Q: What does r²SCAN+rVV10 give for Y₅BiTe₄ (space group #71)?
A: The cell volume (Z = 2) is 587.2 Å³.

Task: estimate the HSE result for Li₄Mn₂AgAs₃ (space group #44).
Answer: cell volume 348.0 Å³ and number of atoms in the cell 20

Q: What does PET-OMat-S (machine-learned potential) give for GaPt₇ (space group #225)?
A: The cell volume (32 atoms) is 495.8 Å³ and the volume per atom is 15.49 Å³.

Q: What does r²SCAN+rVV10 give for Zr₄C₂NH (space group #166)?
A: The cell volume (hexagonal axes, 24 atoms) is 301.9 Å³ and the volume per atom is 12.58 Å³.

Q: What does r²SCAN give for Pt₄Be₃ (space group #123)?
A: The cell volume is 85.89 Å³ and the number of atoms in the cell is 7.

Q: What does GGA-PBEsol give for La₂ReC₂ (space group #62)?
A: The cell volume is 372.2 Å³ and the number of formula units Z is 4.

Task: estimate the GGA-PBEsol result for MgHfRh₄Zn₂ (space group #123).
Answer: cell volume 114.6 Å³, number of formula units Z 1 and volume per atom 14.32 Å³

Task: estimate the r²SCAN+D3(BJ) result for MgZn₂O₃ (space group #115).
Answer: cell volume 140.3 Å³ and number of formula units Z 2

Q: What does r²SCAN give for Ba₂AuGe₃ (space group #69)?
A: The cell volume (48 atoms) is 1338 Å³.

Q: What does SevenNet-l3i5+D3(BJ) (machine-learned potential) give for Sn₂PtS₃Se₃ (space group #156)?
A: The cell volume (9 atoms) is 198.2 Å³ and the volume per atom is 22.03 Å³.

Task: estimate the TM result for CuIn₃P₂S₂ (space group #115).
Answer: cell volume 185.1 Å³, number of formula units Z 1 and volume per atom 23.13 Å³

Q: What does r²SCAN0 give for Cd3HgSeTe3 (space group P3m1)?
A: The cell volume is 264.2 Å³ and the number of formula units Z is 1.

Q: What does r²SCAN give for CaMg₃O₄ (space group #65)?
A: The cell volume is 167.4 Å³ and the number of formula units Z is 2.

Task: estimate the HSE result for BaAu2Sn2 (space group P21/m).
Answer: cell volume 263.2 Å³ and number of atoms in the cell 10

Q: What does optPBE-vdW give for Hf₂TiS₂Se₄ (space group #164)?
A: The cell volume is 216.9 Å³ and the number of formula units Z is 1.

Q: What does r²SCAN+rVV10 give for YNi2Ge2 (space group I4/mmm)?
A: The cell volume (Z = 2) is 157.4 Å³.